Calculated properties

Formula; Space group; Theory; Result
AcSi2; P6/mmm; r²SCAN+rVV10; "unit-cell volume (Z = 1) 70.41 Å³; volume per atom 23.47 Å³"
Sc3VP4; P3m1; HSE06; volume of the conventional unit cell (Z = 1) 138.8 Å³
ScZrRu2; Fm-3m; r2SCAN; "unit-cell volume 268.0 Å³; number of formula units Z 4"
Cs2KAt3; P-3m1; PBEsol; unit cell volume (6 atoms) 328.6 Å³
litharge (PbO); -; r²SCAN+rVV10; cell volume (Z = 2) 79.32 Å³
Se; C2/c; rev-vdW-DF2; cell volume (40 atoms) 1165 Å³
FePd; P63/mmc; EAM (force field); "unit cell volume 53.24 Å³; number of atoms in the cell 4"
Ag; Im-3m; r2SCAN; "conventional cell volume 34.81 Å³; number of atoms in the cell 2"
MoSn15Ge16Si31As; P1; r²SCANh; "unit cell volume 1531 Å³; number of atoms in the cell 64"
Ta2VN5; C2/m; r2SCAN; "cell volume V (Z = 12) 1161 Å³; volume per atom 12.09 Å³"
SrCaInN; Pmmn; r²SCAN+rVV10; "unit cell volume (Z = 4) 377.4 Å³; volume per atom 23.59 Å³"
ScTaO4; Cmc21; MACE-MPA-0 (machine-learned potential); "unit-cell volume 312.8 Å³; number of formula units Z 4"